According to r²SCAN+rVV10, PrSmSi (I4/mmm, tetragonal) (remark: 4f moments left out) has a magnetic moment of 0.00 μB/formula unit.